Calculated properties

PET-OMAD-S (machine-learned potential) predicts that zuktamrurite (iron diphosphide) (FeP2) has a lowest zone-center optical phonon frequency (negative if imaginary) of 186.8 cm^-1, a direction-averaged CLTE at room temperature of 5.565 ppm/°C, an average Grüneisen parameter at room temperature of 1.091, a constant-pressure heat capacity at room temperature of 61.29 J/(mol K) and a S(298.15 K) of 53.40 J/(mol K). PET-OMAD-S (machine-learned potential) gives Al3Ag [P4/mmm, #123] a lowest zone-center optical phonon frequency (negative if imaginary) of 79.46 cm^-1, a direction-averaged CLTE at room temperature of 19.96 ppm/°C, an in-plane (⊥ c) coefficient of linear thermal expansion at room temperature of 21.98 ppm/°C, a linear thermal expansivity along c at room temperature of 15.93 ppm/°C, an average Grüneisen parameter at room temperature of 2.264 and a constant-pressure heat capacity at room temperature of 96.52 J/(mol K). GGA-PBEsol predicts that AlB2-type scandium diboride (ScB2) (under an applied pressure of 20 GPa) has a lowest zone-center optical phonon frequency (negative if imaginary) of 480.1 cm^-1, a direction-averaged CLTE at room temperature of 3.746 ppm/°C, an in-plane (⊥ c) coefficient of linear thermal expansion at room temperature of 2.645 ppm/°C, a linear thermal expansivity along c at room temperature of 5.949 ppm/°C, an average Grüneisen parameter at room temperature of 1.119 and a constant-pressure heat capacity at room temperature of 44.97 J/(mol K). When ScB2 (AlB2 type, P6/mmm) at ambient pressure is measured, the linear thermal expansion coefficient is 7.6 10⁻⁶/K (along c, 293 to 873 K, X-ray diffraction). When ScB2 (P6/mmm) at ambient pressure is measured, the linear thermal expansion coefficient is 7.1 10⁻⁶/K (293 to 873 K, average over directions). PET-OMAD-S (machine-learned potential) predicts that CdHgSSe [P3m1, #156] has a lowest zone-center optical phonon frequency (negative if imaginary) of 26.33 cm^-1, a direction-averaged CLTE at room temperature of 4.481 ppm/°C, an in-plane (⊥ c) coefficient of linear thermal expansion at room temperature of 3.089 ppm/°C, a linear thermal expansivity along c at room temperature of 7.266 ppm/°C, an average Grüneisen parameter at room temperature of 0.487 and a constant-pressure heat capacity at room temperature of 95.40 J/(mol K). PET-OMAD-S (machine-learned potential) gives CaGaSnH [P3m1, #156] a lowest zone-center optical phonon frequency (negative if imaginary) of 134.4 cm^-1, a direction-averaged CLTE at room temperature of 16.73 ppm/°C, an in-plane (⊥ c) coefficient of linear thermal expansion at room temperature of 17.41 ppm/°C, a linear thermal expansivity along c at room temperature of 15.37 ppm/°C, an average Grüneisen parameter at room temperature of 1.224 and a constant-pressure heat capacity at room temperature of 83.08 J/(mol K). GGA-PBEsol predicts that ordered Cd0.5Hg0.5Se [P-4m2, #115] has a lowest zone-center optical phonon frequency (negative if imaginary) of 25.78 cm^-1, a direction-averaged CLTE at room temperature of 2.882 ppm/°C, an average Grüneisen parameter at room temperature of 0.320, a constant-pressure heat capacity at room temperature of 48.38 J/(mol K) and a S(298.15 K) of 93.20 J/(mol K). PET-OMAD-S (machine-learned potential) predicts that BAl2As3 [P3m1, #156] has a lowest zone-center optical phonon frequency (negative if imaginary) of 61.15 cm^-1, a direction-averaged CLTE at room temperature of 4.449 ppm/°C, an in-plane (⊥ c) coefficient of linear thermal expansion at room temperature of 5.867 ppm/°C, a linear thermal expansivity along c at room temperature of 1.613 ppm/°C, an average Grüneisen parameter at room temperature of 0.592 and a constant-pressure heat capacity at room temperature of 127.20 J/(mol K). GGA-PBEsol gives NaBiSe2 [R-3m, #166] a lowest zone-center optical phonon frequency (negative if imaginary) of 78.24 cm^-1, a direction-averaged CLTE at room temperature of 20.86 ppm/°C, an average Grüneisen parameter at room temperature of 1.508, a constant-pressure heat capacity at room temperature of 100.00 J/(mol K) and a S(298.15 K) of 172.96 J/(mol K).